{"compound": "CaCu5Al7", "space_group": "Imm2", "method": "DFT-r2SCAN", "mean Bader basin volume (Ca) [Å³]": 12.9, "mean Bader basin volume (Cu) [Å³]": 17.9, "mean Bader basin volume (Al) [Å³]": 12.7}
{"compound": "Y3Zn2Si3", "space_group": "Cmcm", "method": "DFT-r2SCAN", "field gradient Vzz (Zn) [×10²¹ V/m²]": 1.21, "field gradient's asymmetry (Zn)": 0.68, "quadrupole coupling size (Zn) [MHz]": 3.56, "highest NQR line (Zn) [MHz]": 0.992}
{"compound": "Pt3TeSSe4", "space_group": "P3m1", "system": "under biaxial strain of -1% in the (0001) plane", "method": "rVV10", "lowest optical phonon at the zone centre (negative if imaginary) [cm⁻¹]": 25.78}
{"compound": "Ge-I", "system": "S-O pair (S_Ge–O_i)", "method": "DFT-HSE06", "binding energy (positive if they attract) (S_Ge(+2) + O_i(0) → S_Ge–O_i(+2)) [eV]": 0.42, "binding energy (positive if they attract) (S_Ge(+1) + O_i(0) → S_Ge–O_i(+1)) [eV]": 0.44, "binding energy (positive if they attract) (S_Ge(0) + O_i(0) → S_Ge–O_i(0)) [eV]": 0.46}
{"compound": "Mg2Al2S3Te2", "space_group": "P-3m1", "system": "under biaxial strain of -2.4% in the (0001) plane, other dimensions fixed", "method": "rVV10", "lowest optical phonon at the zone centre (negative if imaginary) [cm⁻¹]": 33.02}
{"compound": "Y2NiF8", "space_group": "C2/m", "method": "r2SCAN+U", "formation energy [eV/atom]": -3.9}
{"compound": "La2Pt3CuP4", "space_group": "P-4m2", "method": "DFT-r2SCAN", "states at the Fermi level [per eV per atom]": 0.24}
{"compound": "Na2Ca3PuO6", "space_group": "C2/m", "method": "DFT-r2SCAN", "hole mass (at 13° from [101]) [m_e]": 8.4, "hole mass (at 13° from [10−1]) [m_e]": 23, "hole mass (along b) [m_e]": 25}
{"compound": "FeNiCu2(110) slab", "space_group": "P4mm", "system": "5.3-Å-thick slab", "method": "DFT-PBEsol", "magnetic moment [μB/atom]": 0.9}
{"compound": "PtS", "space_group": "P42/mmc", "system": "under biaxial strain of +0.75% in the (001) plane", "method": "WC", "energy relative to the unstrained cell [meV/atom]": 0.924, "mean in-plane stress, positive in tension [GPa]": 1.150}
{"compound": "Hf2TiBi2", "space_group": "Cmc21", "method": "DFT-r2SCAN", "magnetic moment [μB/atom]": 0.1}
{"compound": "Ba2SmNbO6", "space_group": "Fm-3m", "method": "DFT-r2SCAN", "bulk modulus [GPa]": 145}
{"compound": "CaRhSiN", "space_group": "P4/nmm", "method": "DFT-r2SCAN", "formation energy [eV/atom]": -1.2}
{"compound": "Cu5AlP", "space_group": "P4/mmm", "method": "DFT-r2SCAN", "mean Bader charge (Cu) [e]": -0.17, "mean Bader charge (Al) [e]": 1.46, "mean Bader charge (P) [e]": -0.63}
{"compound": "Mg2SnGeP4", "space_group": "I-4", "method": "DFT-r2SCAN", "shear modulus [GPa]": 32, "Young's modulus [GPa]": 83}
{"compound": "GaSeCl", "space_group": "P21/m", "method": "DFT (LDA)", "lowest optical phonon at the zone centre (negative if imaginary) [cm⁻¹]": 59.37}
{"compound": "Y8Ge5Sb", "space_group": "I-4", "method": "DFT-r2SCAN", "states at Fermi level with spin-orbit coupling [per eV per atom]": 0.57}
{"compound": "Cs4Pu3O10", "space_group": "Amm2", "method": "DFT-r2SCAN", "energy above hull [meV/atom]": 72, "cohesive energy [eV/atom]": 4.98, "density [g/cm³]": 7.52, "formation energy with spin-orbit coupling [eV/atom]": -2.641}
{"compound": "Ba2CaCuFe2F14", "space_group": "C2/c", "method": "r2SCAN+U", "magnetic moment [μB/atom]": 0.5}
{"compound": "AgCuPbSiTe4", "space_group": "I-4", "method": "DFT (LDA)", "formation energy [eV/atom]": 0.0}
{"compound": "C34H44", "space_group": "P-1", "method": "r2SCAN+D3(BJ)", "remark": "doubtful: the cell isn't fully relaxed", "electron effective mass [m_e]": 4.70}
{"compound": "Sr4MnTi3O12", "space_group": "Im-3m", "method": "r2SCAN+U", "mean spins with what they induce (Mn) [μB]": 3}
{"compound": "Cs2Li2PuS4", "space_group": "C2/m", "method": "r2SCAN+rVV10", "magnetic moment [μB/atom]": 0.4}
{"compound": "Ba3Y4O9(10-17) slab", "space_group": "R3", "method": "DFT-PBEsol", "surface energy [J/m2]": 1.0}
{"compound": "Al2SiSe", "space_group": "I-42d", "method": "Meep, on r2SCAN with the gap of HSE06", "wire-grid extinction ratio at 193 nm [dB]": 19.7, "wire-grid transmittance at 193 nm [%]": 33}
{"compound": "Cu7Al3", "space_group": "C2/m", "method": "DFT-r2SCAN", "electrons per atom (filled shells, Cu 3d)": 9.7, "band centre from the Fermi level (filled shells, Cu 3d) [eV]": -3.66, "electrons per atom (filled shells, Al 3p)": 2.7, "band centre from the Fermi level (filled shells, Al 3p) [eV]": -4.20}
{"compound": "PbBiAsS5", "space_group": "P-1", "method": "DFT-HSE06", "calculated band gap [eV]": 2.4}
{"compound": "α-PtO2", "space_group": "P63mc", "system": "N-for-O substitution (N_O), 2b site (1/3, 2/3, 0.39)", "method": "r2SCAN+rVV10 with HSE06 band edges", "emission width at 300 K (hole capture at charge -1) [eV]": 0.36}
{"compound": "HfPd7As2", "space_group": "I4/mmm", "method": "DFT-r2SCAN", "remark": "metallic, and in good metals electrons carry most of the heat", "bulk over shear modulus": 3.75, "longitudinal sound speed [km/s]": 4.50, "transverse sound speed [km/s]": 2.00, "mean sound speed [km/s]": 2.25, "Debye temperature [K]": 264, "minimum lattice thermal conductivity [W/(m K)]": 0.73}
{"compound": "Ge4C", "space_group": "R3m", "method": "DFT-r2SCAN", "lowest optical phonon at the zone centre (negative if imaginary) [cm⁻¹]": 54.40}
{"compound": "CrFe2Rh", "space_group": "I-4m2", "method": "DFT-r2SCAN", "nearest neighbours (Cr–Fe) [Å]": 2.62, "nearest neighbours (Fe–Rh) [Å]": 2.62}
{"compound": "AcInPuO6", "space_group": "P-31c", "method": "DFT-r2SCAN", "energy above hull [meV/atom]": 85, "cohesive energy [eV/atom]": 5.62, "density [g/cm³]": 7.83, "formation energy with spin-orbit coupling [eV/atom]": -2.747}